{"formula": "W₂Mo₂S₇Se", "sg": "No. 156", "case": "+1.5% biaxial strain in the (0001) plane, other dimensions held", "xc": "HSE06+D3(BJ)", "theoretical Eg (direct) [eV]": 1.625, "elastic strain energy [meV atom⁻¹]": 7.702, "mean in-plane stress σ∥ (positive = tensile) [GPa]": 4.712}
{"formula": "PbCd₂Se₃", "sg": "No. 15", "xc": "HSE06 hybrid DFT", "theoretical Eg (direct) [eV]": 1.394}
{"formula": "NaCu₃Se₂", "sg": "No. 164", "xc": "DFT-LDA", "remark": "doubtful: it relaxed to a cell whose proportions differ from the given one's by over 8%", "theoretical Eg (direct) [eV]": 1.081}
{"formula": "SrZrO₃", "sg": "No. 167", "xc": "HSE12s", "theoretical Eg (direct) [eV]": 5.734}
{"formula": "C6N4", "sg": "P21/c", "xc": "HSE06+D3(BJ)", "theoretical Eg (direct) [eV]": 3.275}
{"formula": "CaNiF₆", "sg": "No. 148", "case": "+3.6% biaxial strain in the (11-20) plane", "xc": "HSE06 hybrid DFT", "theoretical Eg (direct) [eV]": 4.332, "median optical transition energy [eV]": 6.915, "elastic strain energy [meV atom⁻¹]": 4.539, "mean in-plane stress σ∥ (positive = tensile) [GPa]": 1.913}
{"formula": "wurtzite CdSe", "case": "+2% uniaxial strain along [1-100], other dimensions held", "xc": "GW (G₀W₀@PBEsol)", "theoretical Eg (direct) [eV]": 1.145, "experiment": "unstrained CdSe (hexagonal, P63mc): band gap = 1.74 eV"}
{"formula": "Rb2CdTiO4", "sg": "I-4", "case": "on the lattice of K2CdTiO4", "xc": "HSE06 hybrid DFT", "remark": "doubtful: it relaxed to a cell whose proportions differ from the given one's by over 8%", "theoretical Eg (direct) [eV]": 4.949, "polycrystalline shear modulus in the Voigt-Reuss-Hill approximation [GPa]": 10.86, "aggregate Young's modulus Y (VRH) [GPa]": 30.69, "elastic tensor component C11 [GPa]": 117.3, "elastic tensor component C12 [GPa]": 60.78, "elastic tensor component C13 [GPa]": 64.75}
{"formula": "RbInI₄O₁₂", "sg": "No. 5", "case": "+1% biaxial strain in the (001) plane", "xc": "GLLB-SC", "theoretical Eg (direct) [eV]": 5.329}
{"formula": "Be₂Zn₃Se₅", "sg": "No. 160", "xc": "sX-LDA", "theoretical Eg (direct) [eV]": 2.813}
{"formula": "ordered Mg₀.₇₅Hg₀.₂₅O", "sg": "No. 44", "xc": "HSE06 hybrid DFT", "theoretical Eg (direct) [eV]": 2.486}
{"formula": "C₁₄H₂₄Pb₂", "sg": "No. 12", "xc": "GW (G₀W₀@r2SCAN)", "theoretical Eg (direct) [eV]": 6.854}
{"formula": "Li₄NI", "sg": "No. 166", "xc": "HSE06 hybrid DFT", "theoretical Eg (direct) [eV]": 2.921}
{"formula": "MgCu₂I₄", "sg": "No. 121", "xc": "GGA-PBEsol", "theoretical Eg (direct) [eV]": 1.882}
{"formula": "ScBiO₂I₂", "sg": "No. 99", "case": "on the lattice of YBiO2I2", "xc": "HSE06+D3(BJ)", "theoretical Eg (direct) [eV]": 2.975}
{"formula": "NaCaLaBr6", "sg": "P3", "case": "-2.25% biaxial strain in the (11-20) plane", "xc": "SCAN0", "theoretical Eg (direct) [eV]": 5.945}